Simulation summary

Crystal; Symmetry; Theory; Result
SiSe₂; Pna2₁, No. 33; r²SCAN+rVV10; "unit cell volume (12 atoms) 303.7 Å³; volume per atom 25.31 Å³"
EuOH; R3̄m, No. 166; PBEsol; unit cell volume (hexagonal axes, Z = 6) 237.8 Å³
Sr₂ZrHfO₆; P4/mmm, No. 123; MACE-MPA-0 (machine-learned potential); "unit cell volume 144.9 Å³; number of atoms in the cell 10"
ScZrFe4; F-43m; r2SCAN; unit cell volume (24 atoms) 353.3 Å³
D022 VNi₃; -; PW91; unit cell volume (Z = 2) 89.93 Å³
D022 TaPd3; I4/mmm; EAM (force field); "unit cell volume 125.9 Å³; number of formula units Z 2; volume per atom 15.73 Å³"
RbKZnH₄; Cmcm, No. 63; r2SCAN; "unit cell volume 511.3 Å³; number of formula units Z 4; volume per atom 18.26 Å³"
CsRb₂TlCl₆; R3, No. 146; HISS; unit cell volume (hexagonal axes, Z = 3) 1117 Å³
MgZnSe₂; P3m1, No. 156; PBEsol; "unit cell volume 195.1 Å³; number of formula units Z 2"
MgIn2Se4; Fd-3m; PET-OMAD-S (machine-learned potential); unit cell volume (Z = 8) 1441 Å³
ZrNbFe3Rh; P-6m2; r2SCAN; unit cell volume (12 atoms) 177.1 Å³
VTaO₄; Cmmm, No. 65; PBE; unit cell volume (12 atoms) 135.4 Å³
Al₂NAs; P3m1, No. 156; r2SCAN; "unit cell volume 63.70 Å³; number of atoms in the cell 4"
ZrZn₃; Pm3̄m, No. 221; WC; "unit cell volume 64.35 Å³; number of atoms in the cell 4"
Na₂TaVS₄; P6̄, No. 174; r2SCAN; "unit cell volume 409.6 Å³; number of formula units Z 3"
NbTe₂; P6₃/mmc, No. 194; HSE06+D3(BJ); "unit cell volume 285.1 Å³; number of atoms in the cell 12"
Ta₂WRu₂; I4mm, No. 107; r²SCAN+SOC; "unit cell volume 158.7 Å³; number of formula units Z 2; volume per atom 15.87 Å³"
SrCd₂As₂; P3̄m1, No. 164; r²SCAN+rVV10; unit cell volume (5 atoms) 127.2 Å³
LaRuC₂; Amm2, No. 38; r2SCAN; unit cell volume (8 atoms) 121.8 Å³
A15 Ta3Si; Pm-3n; PET-OMat-S (machine-learned potential); "unit cell volume 135.0 Å³; number of formula units Z 2; volume per atom 16.87 Å³"
Au₈Sn; I4/mmm, No. 139; PET-OMat-S (machine-learned potential); "unit cell volume 334.3 Å³; number of formula units Z 2"
MoCo₃Pt₄; I4/mmm, No. 139; PET-OMat-S (machine-learned potential); "unit cell volume 222.0 Å³; number of atoms in the cell 16"
SrNi2Si2N; I4/mmm; PBEsol; unit cell volume (Z = 2) 171.0 Å³
MnTeO₄; I4₁md, No. 109; PBE+U; "unit cell volume (Z = 4) 294.2 Å³; volume per atom 12.26 Å³"